VPt6Al (space group P4/mmm) by DFT-r2SCAN => energy above hull (E<sub>hull</sub>) 0.0 meV atom⁻¹, cohesive energy (E<sub>coh</sub>) 5.93 eV/atom, DOS(E<sub>F</sub>) 0.61 per eV per atom, γ<sub>bare</sub> 11.52 mJ/(mol K²), D<sub>calc</sub> 17.58 g/cm^3, heat of formation with spin-orbit effects included -0.620 eV/atom